First-principles data

Formula & Space group & System & Method & Remark & Result \\
\hline
NaBa4Sb3O12 & Im-3m & - & BLYP & of the electrons alone, at long wavelengths & refractive index 2.10; birefringence 0.000 \\
TaVMo₂ & Cmmm & - & PET-OMat-S (machine-learned potential) & - & lowest optical phonon at the zone centre (negative if imaginary) 93.91 cm⁻¹ \\
CsMnO₄ & Pnma & - & DFT-r2SCAN & - & electronic permittivity 2.74; ionic permittivity 2.97; refractive index 1.66; birefringence 0.016; reflectance below the gap 0.061; electronic polarisability 10.1 Å³ per formula unit \\
CuSi & Immm & - & DFT-r2SCAN & - & colour CIELAB (L*) 80; colour CIELAB (a*) -1; colour CIELAB (b*) 1; colour CIELAB (C*) 1 \\
LaAgSeS & R3̄m & n-type carriers & r²SCAN + spin-orbit coupling & - & Seebeck coefficient at 600 K (doping 1e+18 per cm³) -537 μV/K; Seebeck coefficient at 600 K (doping 1e+19 per cm³) -342 μV/K; Seebeck coefficient at 600 K (doping 1e+20 per cm³) -173 μV/K; Seebeck coefficient at 600 K (doping 1e+21 per cm³) -81 μV/K \\
InCrTeO₆ & P3̄1c & - & Boltzmann equation in the hybrid HSE06 & - & share of the lattice thermal conductivity that is tunnelling between modes at 300 K by the Boltzmann equation in HSE06 1.87 %; mean width of the phonons, as a share of their frequency, at 300 K by the Boltzmann equation in HSE06 0.78 % \\
O-In-Ga-Zn glass (14.3 at.% In, 14.3 at.% Ga and 14.3 at.% Zn, balance O) & - & interstitial silver atom, site average, EF = Ev, relative to fcc Ag metal & DFT-r2SCAN & the same calculation in HSE06 failed its lab check; a learned potential made the glass & formation energy (charge +3) -0.40 eV; formation energy (charge +2) -0.55 eV; formation energy (charge +1) -0.38 eV \\
NH₄MnBr₃ & P6₃ & - & r²SCAN+U+rVV10 & - & energy above hull 6 meV/atom; density 3.34 g/cm³ \\
SrPdGaSn & R3m & - & DFT-r2SCAN & - & resistivity times mean free path along worst axis 25.8 ×10⁻¹⁶ Ω m² \\
MnGe₆Se₈ & R3̄ & - & r²SCAN+rVV10 & - & field gradient Vzz (Mn) 0.38 ×10²¹ V/m²; field gradient's asymmetry (Mn) 0.00; quadrupole coupling size (Mn) 3.04 MHz; highest NQR line (Mn) 0.912 MHz; field gradient Vzz (Ge) -6.63 ×10²¹ V/m²; field gradient's asymmetry (Ge) 0.17 \\
ZrSi2N4 & R3m & on the lattice of ZrGe2N4 & HSEsol & - & computed band gap 2.82 eV \\
Ta₆NiPt & Pm3̄ & - & DFT-PBEsol & - & bulk modulus 232 GPa \\
CsCl-type ScCo & - & - & DFT-HSE06 & - & largest spin moment on one atom 1.504 μB \\
Sn₅Te₆ & C2/m & - & r²SCAN+rVV10 & - & reflectance (450 nm) 60 %; reflectance (550 nm) 60 %; reflectance (633 nm) 65 %; reflectance (650 nm) 65 % \\
Pt₃Pd₆Tl₂Cd & C2/m & - & rVV10 & doubtful: it includes the strain energy of another functional's geometry & formation energy -0.12 eV/atom \\
amorphous Hf46Ti37Zr17 oxide & - & - & r²SCAN+rVV10 & a learned potential made the glass & density 6.864 g/cm³; Young's modulus 136.445 GPa; mean coordination of the cations 6.220; mean bond length 2.063 Å; formation energy -3.547 eV/atom \\
MnAgZn & P4/nmm & - & DFT-r2SCAN & - & resistivity times mean free path along worst axis 13.0 ×10⁻¹⁶ Ω m² \\
MnTa₂Te₄ & C2/m & - & DFT-r2SCAN & - & elastic constant (C44) 48.4 GPa; elastic constant (C55) 23.8 GPa; elastic constant (C66) 18.3 GPa; elastic constant (C15) -10.2 GPa; elastic constant (C25) 9.0 GPa; elastic constant (C35) -4.2 GPa \\
BaIn4Te7 & Pmn21 & - & r²SCAN+rVV10 & - & computed least direct gap 1.21 eV; computed band gap with spin-orbit coupling 1.03 eV \\
ordered BaSe₀.₅S₀.₅ & R3̄m & (101̄7) facet, a half-occupied layer of S termination above Ba, from the bulk band edges & r²SCAN+rVV10 & - & surface ionization energy 4.79 eV \\
Th₅Sn₃ & P6₃/mcm & - & DFT-r2SCAN & - & elastic constant (C11) 138 GPa; elastic constant (C12) 66.0 GPa; elastic constant (C13) 35.0 GPa; elastic constant (C33) 139 GPa; elastic constant (C44) 32.8 GPa \\
AgSn₂GeAs₄ & I4̄2m & - & r²SCAN+rVV10 & - & mean Bader basin volume (Ag) 24.3 Å³; mean Bader basin volume (Sn) 26.7 Å³; mean Bader basin volume (Ge) 20.3 Å³; mean Bader basin volume (As) 29.3 Å³ \\
NiAu₂In₃ & P3m1 & - & DFT-PBEsol & - & density of states within about 0.2 eV of the Fermi level 0.402 states/eV per atom \\
half-Heusler TbNiSb & F4̄3m & - & DFT-HSE06 & 4f levels left out & computed least direct gap 1.54 eV; computed band gap with spin-orbit coupling 0.45 eV; computed least direct gap with spin-orbit coupling 1.46 eV \\